DFT results

crystal	symmetry	functional	result
monoclinic TiSnSi2O8	Pm	DFT (PBEsol)	cell volume (Z = 1) 114.2 Å³
orthorhombic BiOF	Fddd	DFT (PBEsol)	cell volume V (Z = 16) 741.1 Å³
tetragonal Ba2Mg4GaSn3	P-4m2	r2SCAN meta-GGA	cell volume V 283.9 Å³; number of formula units Z 1
rhombohedral Pd4CoCu3O8	R-3m	CHGNet 0.3.0 (machine-learned potential)	unit cell volume (hexagonal axes, 48 atoms) 545.8 Å³
monoclinic C2H6Zn	P2_1/c	HSE06+D3(BJ)	unit cell volume 350.2 Å³; number of atoms in the cell 36
GeSiO4	P2221	HSE06 hybrid DFT	cell volume 189.1 Å³; number of atoms in the cell 12
cubic Ti3GaC	Pm-3m	OFR2	unit cell volume (Z = 1) 70.55 Å³
Pb2LaNbO6	C2/m	HSE06 hybrid DFT	unit cell volume (Z = 2) 311.1 Å³; volume per atom 15.56 Å³
monoclinic Ga3B2As4Sb	Cm	DFT (PBEsol)	unit-cell volume 393.4 Å³; number of atoms in the cell 20; volume per atom 19.67 Å³
monoclinic Co2Ag2Rh3	Cm	DFT (PBEsol)	volume of the conventional unit cell 191.0 Å³; number of atoms in the cell 14
cubic CaMgZnAl	F-43m	DFT (PBEsol)	conventional cell volume 329.4 Å³; number of formula units Z 4
monoclinic Na6Ag4Mg5Si5O20	Pc	r²SCAN+rVV10	cell volume (80 atoms) 1009 Å³; volume per atom 12.61 Å³
Ti3SiB	Cmcm	r2SCAN meta-GGA	volume of the conventional unit cell (20 atoms) 283.4 Å³; volume per atom 14.17 Å³
cubic AlVO4	Fd-3m	HSE06 hybrid DFT	unit cell volume 519.8 Å³; number of atoms in the cell 48; volume per atom 10.83 Å³
monoclinic TaNb4MoC3	Cm	r2SCAN meta-GGA	cell volume 247.9 Å³; number of formula units Z 2; volume per atom 13.77 Å³
Mg2CdS3	Cc	r2SCAN meta-GGA	unit cell volume 564.5 Å³; number of atoms in the cell 24
monoclinic Mg2SiGeO6	C2/m	MACE-MPA-0 (machine-learned potential)	conventional cell volume 178.5 Å³; number of formula units Z 2
tetragonal TiTa5Ir2	P-4m2	r2SCAN meta-GGA	volume of the unit cell 133.7 Å³; number of atoms in the cell 8; volume per atom 16.71 Å³
cubic Rh3Zn	Pm-3m	MACE-MPA-0 (machine-learned potential)	unit-cell volume (Z = 1) 56.71 Å³
triclinic SrBiVO5	P-1	HSE06 hybrid DFT	unit cell volume 259.1 Å³; number of formula units Z 2
rhombohedral SrTh3N4	R-3m	r2SCAN meta-GGA	unit-cell volume (hexagonal axes) 426.0 Å³; number of formula units Z 3; volume per atom 17.75 Å³
rhombohedral K3Ag3Sb2	R-3m	vdW-DF3-opt2	unit cell volume (hexagonal axes, Z = 3) 722.5 Å³
orthorhombic Na3La3SnGe2	Pmc2_1	r2SCAN meta-GGA	volume of the unit cell (18 atoms) 505.1 Å³; volume per atom 28.06 Å³
CoNi3	P63/mmc	MACE-MPA-0 (machine-learned potential)	unit cell volume 87.42 Å³; number of atoms in the cell 8
orthorhombic CsBaBr3	Pnma	DFT-LDA	conventional cell volume 743.3 Å³; number of atoms in the cell 20
orthorhombic HNiO2	Cmcm	DFT (PBEsol)	unit-cell volume (Z = 4) 123.1 Å³; volume per atom 7.695 Å³
purple plague (Al2Au)	Fm-3m	DFT (PBE)	volume of the conventional unit cell 222.1 Å³; number of formula units Z 4; volume per atom 18.51 Å³
AgAlS2	Amm2	DFT (PBEsol)	unit-cell volume (32 atoms) 668.3 Å³
rhombohedral YOF	-	r²SCAN+D4	unit cell volume (hexagonal axes, 18 atoms) 234.5 Å³
bixbyite In2O3	Ia-3	r²SCAN+rVV10	unit cell volume 1039 Å³; number of atoms in the cell 80
monoclinic Na2HfBr2I4	C2/m	r2SCAN meta-GGA	unit cell volume 695.6 Å³; number of formula units Z 2
Zr8C5	P4332	r2SCAN meta-GGA	conventional cell volume 840.8 Å³; number of atoms in the cell 52